First-principles data

compound & symmetry & functional & bulk modulus of elasticity [GPa] \\
\hline
Pb2AgBr5 & C2/c, #15 & r2SCAN+rVV10 & 34.6 \\
Sn3CaS4 & Pm, #6 & r2SCAN+rVV10 & 43.4 \\
NbB5O10 & P21/c & DFT-r2SCAN & 13.4 \\
Sc3BiS6 & P21/m, #11 & DFT-r2SCAN & 73.3 \\
CuGaZrSe3 & Cmcm & DFT-r2SCAN & 38.5 \\
Ag2MgGaS4 & I-4 & DFT-r2SCAN & 61.6 \\
MoNb15O40F & C2, #5 & DFT-r2SCAN & 166 \\
BaCa2LaRh & P4/mmm & DFT-r2SCAN & 25.5 \\
LaNiRhSbAs & P4/nmm & DFT-r2SCAN & 118 \\
BaGe6N8 & Imm2, #44 & DFT-r2SCAN & 130 \\
Ag2Al2Se3S & C2 & DFT-r2SCAN & 55.2 \\
Hf2La2O7 & Cmc21, #36 & DFT-r2SCAN & 106 \\
Tutton salt Tl2Mg(SO4)2·6H2O & - & DFT-r2SCAN & 27.0 \\
PtSnS4 & C2/m & r2SCAN+rVV10 & 33.3 \\
Mg2Sr11Si10 & C2/m, #12 & DFT-r2SCAN & 43.6 \\
Bi2RhSc & P4/nmm, #129 & DFT-r2SCAN & 73.4 \\
W2CuTmO8 & P2/c, #13 & DFT-r2SCAN & 105 \\
Pd2LaO4 & I41/a, #88 & DFT-r2SCAN & 143 \\